Simulation summary

SrPt2P3 (P21/c) by r²SCAN -> average atomic basin volume of strontium from Bader analysis 20.6 Å^3, average atomic basin volume of platinum from Bader analysis 25.8 Å^3, average atomic basin volume of phosphorus from Bader analysis 19.5 Å^3